Calculated properties

Within mBEEF, MgLa2Y (I-4m2) is found to have a unit-cell volume of 255.5 Å³ and a number of formula units Z of 2.